BaMg₂ZnIn (I4mm) / r²SCAN / magnitude of the Mg quadrupole coupling constant: 1.49 MHz / highest nuclear quadrupole resonance frequency of magnesium: 0.446 MHz / EFG Vzz (Zn): -0.59 ×10²¹ V/m² / asymmetry parameter η of the Zn EFG tensor: 0.00 / magnitude of the Zn quadrupole coupling constant: 1.75 MHz / highest nuclear quadrupole resonance frequency of zinc: 0.526 MHz